Computed values

B3LYP run on antifluorite K2O finished: unit cell volume = 268.7 Å³, number of atoms in the cell = 12, volume per atom = 22.39 Å³
r2SCAN+rVV10 run on Ca2Ag3Au (space group R-3m) finished: unit cell volume (hexagonal axes, 18 atoms) = 384.6 Å³
r2SCAN+D4 run on chalcopyrite AgAlSe2 (space group I-42d) finished: unit cell volume (16 atoms) = 389.0 Å³
r2SCAN run on Cl2INa (space group P6_3/mmc, No. 194) finished: unit cell volume = 256.7 Å³, number of atoms in the cell = 8
HSEsol run on Ga3PtSi2Y3 (space group P-62m, No. 189) finished: unit cell volume = 168.2 Å³, number of atoms in the cell = 9
MACE-MPA-0 (machine-learned potential) run on BaIrO6Rh (space group P312, No. 149) finished: unit cell volume (Z = 1) = 141.8 Å³
r2SCAN run on Sr3WO6 (space group P21/c) finished: unit cell volume = 295.2 Å³, number of atoms in the cell = 20, volume per atom = 14.76 Å³
r2SCAN+rVV10 run on Se4Zr (space group P2_1, No. 4) finished: unit cell volume (Z = 12) = 1461 Å³, volume per atom = 24.35 Å³